NaIr2O6 in P-31m was studied in r²SCAN, where its bulk modulus K equals 66 GPa.
AgZnAl₂ in #166 was studied in r²SCAN, where its bulk modulus K equals 95 GPa.